Calculated properties

1. Ni₈Sb₂P (space group No. 12): HSE06 conventional cell volume (22 atoms) 271.7 Å³, volume per atom 12.35 Å³
2. AgCu₅ (space group No. 65): r2SCAN conventional cell volume (12 atoms) 149.3 Å³
3. Sc6AlSn (space group P4/mmm): r²SCAN+SOC conventional cell volume 178.4 Å³, number of atoms in the cell 8
4. NiNb₂ (space group No. 140): rVV10 conventional cell volume 192.5 Å³, number of atoms in the cell 12
5. purple gold (Al₂Au): PBEsol conventional cell volume 216.1 Å³, number of formula units Z 4, volume per atom 18.01 Å³
6. AlLiI₄ (space group No. 82): PET-OMAD-S+D3(BJ) (machine-learned potential) conventional cell volume 409.1 Å³, number of atoms in the cell 12
7. AlAuS₂ (space group No. 140): AM05 conventional cell volume (Z = 4) 305.0 Å³
8. HfK₂F₆ (space group No. 189): r2SCAN conventional cell volume 122.5 Å³, number of atoms in the cell 9, volume per atom 13.61 Å³